First-principles data

Hg2GeS4 (P-42m)
functional: r2SCAN
cell volume V: 174.2 Å³
number of formula units Z: 1
volume per atom: 24.89 Å³

RbKPbO3 (C2/c)
functional: r2SCAN
volume of the unit cell (Z = 4): 474.0 Å³
volume per atom: 19.75 Å³

WMo2Al (Ama2)
functional: MACE-MPA-0 (machine-learned potential)
volume of the unit cell (16 atoms): 245.8 Å³
volume per atom: 15.36 Å³

TiAu4 (I4/m)
functional: r2SCAN
unit cell volume: 169.9 Å³
number of atoms in the cell: 10
volume per atom: 16.99 Å³

SrAgGe2 (P21/m)
functional: r2SCAN
volume of the conventional unit cell (Z = 2): 184.9 Å³

Mg3CuAg2 (P4/mmm)
functional: MS-PBEl
cell volume (6 atoms): 103.5 Å³
volume per atom: 17.24 Å³

TiNb4N5 (C2/m)
functional: PBEsol
conventional cell volume (Z = 2): 205.2 Å³

RbZnInCl6 (P312)
functional: optPBE-vdW
cell volume: 267.9 Å³
number of formula units Z: 1
volume per atom: 29.77 Å³

LaMg2Pd (Cmcm)
functional: r2SCAN
cell volume (16 atoms): 379.2 Å³

half-Heusler NaMgP
functional: r2SCAN+rVV10
cell volume V (12 atoms): 251.4 Å³

orthorhombic calcium zirconate (Pnma)
functional: PBEsol
unit cell volume (20 atoms): 254.3 Å³

SnTe2 (P-3m1)
functional: BEEF-vdW
unit cell volume: 98.59 Å³
number of atoms in the cell: 3